Calculated properties

We ran r2SCAN+U on Mg$_{2}$Co$_{3}$O$_{8}$ (P$\bar{1}$, #2) and found that its Mg a-axis RMS displacement at 298 K is 0.078 angstrom, its u$_{rms}$(Mg) along b at 298 K is 0.075 angstrom, its √⟨u_c²⟩ of Mg at 298 K is 0.074 angstrom, its Co a-axis RMS displacement at 298 K is 0.053 angstrom, its u$_{rms}$(Co) along b at 298 K is 0.055 angstrom and its √⟨u_c²⟩ of Co at 298 K is 0.058 angstrom. When weberite-type La$_{3}$NbO$_{7}$ (Pnma, #62) is calculated with r2SCAN meta-GGA, the La a-axis RMS displacement at 298 K is 0.072 angstrom, the u$_{rms}$(La) along b at 298 K is 0.073 angstrom, the √⟨u_c²⟩ of La at 298 K is 0.093 angstrom, the Nb a-axis RMS displacement at 298 K is 0.060 angstrom, the u$_{rms}$(Nb) along b at 298 K is 0.062 angstrom and the √⟨u_c²⟩ of Nb at 298 K is 0.082 angstrom. We ran r2SCAN meta-GGA on LaPS (Pnma, #62) and found that its S a-axis RMS displacement at 298 K is 0.084 angstrom, its u$_{rms}$(S) along b at 298 K is 0.079 angstrom and its √⟨u_c²⟩ of S at 298 K is 0.089 angstrom. When HgZn$_{3}$Te$_{4}$ (Pmn2$_{1}$, #31) is calculated with r2SCAN+rVV10, the Te a-axis RMS displacement at 298 K is 0.115 angstrom, the u$_{rms}$(Te) along b at 298 K is 0.115 angstrom and the √⟨u_c²⟩ of Te at 298 K is 0.111 angstrom. When sodium hexachlorohafnate (R$\bar{3}$, #148) is calculated with r2SCAN+rVV10, the √⟨u_c²⟩ of Na at 298 K is 0.266 angstrom, the square root of the mean-square displacement (MSD) of Na along an axis normal to c at 298 K is 0.148 angstrom, the √⟨u_c²⟩ of Hf at 298 K is 0.144 angstrom, the square root of the mean-square displacement (MSD) of Hf along an axis normal to c at 298 K is 0.125 angstrom, the √⟨u_c²⟩ of Cl at 298 K is 0.166 angstrom and the square root of the mean-square displacement (MSD) of Cl along an axis normal to c at 298 K is 0.160 angstrom. When La$_{3}$YV$_{4}$O$_{16}$ (C222, #21) is calculated with r2SCAN meta-GGA, the La a-axis RMS displacement at 298 K is 0.064 angstrom, the u$_{rms}$(La) along b at 298 K is 0.079 angstrom, the √⟨u_c²⟩ of La at 298 K is 0.078 angstrom, the Y a-axis RMS displacement at 298 K is 0.073 angstrom, the u$_{rms}$(Y) along b at 298 K is 0.077 angstrom and the √⟨u_c²⟩ of Y at 298 K is 0.079 angstrom. We ran r2SCAN meta-GGA on calcite lutetium borate (R$\bar{3}$c, #167) and found that its √⟨u_c²⟩ of Lu at 298 K is 0.068 angstrom, its square root of the mean-square displacement (MSD) of Lu along an axis normal to c at 298 K is 0.071 angstrom, its √⟨u_c²⟩ of B at 298 K is 0.080 angstrom, its square root of the mean-square displacement (MSD) of B along an axis normal to c at 298 K is 0.069 angstrom, its √⟨u_c²⟩ of O at 298 K is 0.097 angstrom and its square root of the mean-square displacement (MSD) of O along an axis normal to c at 298 K is 0.079 angstrom. We ran r2SCAN+rVV10 on Pd$_{2}$Te$_{3}$ (P$\bar{3}$m1, #164) and found that its √⟨u_c²⟩ of Pd at 298 K is 0.097 angstrom, its square root of the mean-square displacement (MSD) of Pd along an axis normal to c at 298 K is 0.100 angstrom, its √⟨u_c²⟩ of Te at 298 K is 0.106 angstrom and its square root of the mean-square displacement (MSD) of Te along an axis normal to c at 298 K is 0.099 angstrom. We ran r2SCAN+rVV10 on CaY$_{2}$Te$_{4}$ (Imma, #74) and found that its Ca a-axis RMS displacement at 298 K is 0.105 angstrom, its u$_{rms}$(Ca) along b at 298 K is 0.111 angstrom, its √⟨u_c²⟩ of Ca at 298 K is 0.110 angstrom, its Y a-axis RMS displacement at 298 K is 0.099 angstrom, its u$_{rms}$(Y) along b at 298 K is 0.108 angstrom and its √⟨u_c²⟩ of Y at 298 K is 0.102 angstrom. We ran r2SCAN+rVV10 on CsPrZnTe$_{3}$ (Cmcm, #63) and found that its Zn a-axis RMS displacement at 298 K is 0.141 angstrom, its u$_{rms}$(Zn) along b at 298 K is 0.153 angstrom, its √⟨u_c²⟩ of Zn at 298 K is 0.126 angstrom, its Te a-axis RMS displacement at 298 K is 0.115 angstrom, its u$_{rms}$(Te) along b at 298 K is 0.130 angstrom and its √⟨u_c²⟩ of Te at 298 K is 0.123 angstrom. When thallium tetrathiophosphate (Pnma, #62) is calculated with r2SCAN+rVV10, the Tl a-axis RMS displacement at 298 K is 0.170 angstrom, the u$_{rms}$(Tl) along b at 298 K is 0.206 angstrom, the √⟨u_c²⟩ of Tl at 298 K is 0.175 angstrom, the P a-axis RMS displacement at 298 K is 0.121 angstrom, the u$_{rms}$(P) along b at 298 K is 0.154 angstrom and the √⟨u_c²⟩ of P at 298 K is 0.127 angstrom. We ran r2SCAN+rVV10 on CaAl$_{4}$Te$_{7}$ (Pmn2$_{1}$, #31) and found that its Ca a-axis RMS displacement at 298 K is 0.169 angstrom, its u$_{rms}$(Ca) along b at 298 K is 0.147 angstrom, its √⟨u_c²⟩ of Ca at 298 K is 0.154 angstrom, its Al a-axis RMS displacement at 298 K is 0.118 angstrom, its u$_{rms}$(Al) along b at 298 K is 0.124 angstrom and its √⟨u_c²⟩ of Al at 298 K is 0.124 angstrom. We ran r2SCAN meta-GGA on AgZn$_{2}$AlO$_{4}$ (I$\bar{4}$2m, #121) and found that its √⟨u_c²⟩ of Ag at 298 K is 0.150 angstrom, its square root of the mean-square displacement (MSD) of Ag along an axis normal to c at 298 K is 0.119 angstrom, its √⟨u_c²⟩ of Zn at 298 K is 0.100 angstrom, its square root of the mean-square displacement (MSD) of Zn along an axis normal to c at 298 K is 0.087 angstrom, its √⟨u_c²⟩ of Al at 298 K is 0.078 angstrom and its square root of the mean-square displacement (MSD) of Al along an axis normal to c at 298 K is 0.077 angstrom. We ran r2SCAN meta-GGA on 4H-zinc sulfide and found that its √⟨u_c²⟩ of Zn at 298 K is 0.102 angstrom, its square root of the mean-square displacement (MSD) of Zn along an axis normal to c at 298 K is 0.102 angstrom, its √⟨u_c²⟩ of S at 298 K is 0.089 angstrom and its square root of the mean-square displacement (MSD) of S along an axis normal to c at 298 K is 0.090 angstrom. We ran r2SCAN+rVV10 on Tl$_{2}$TeS$_{3}$ (Pnma, #62) and found that its S a-axis RMS displacement at 298 K is 0.156 angstrom, its u$_{rms}$(S) along b at 298 K is 0.136 angstrom and its √⟨u_c²⟩ of S at 298 K is 0.146 angstrom. We ran r2SCAN+U on Li2FeF5 (C2/c) and found that its Li a-axis RMS displacement at 298 K is 0.129 angstrom, its u$_{rms}$(Li) along b at 298 K is 0.125 angstrom, its √⟨u_c²⟩ of Li at 298 K is 0.150 angstrom, its Fe a-axis RMS displacement at 298 K is 0.098 angstrom, its u$_{rms}$(Fe) along b at 298 K is 0.084 angstrom and its √⟨u_c²⟩ of Fe at 298 K is 0.082 angstrom.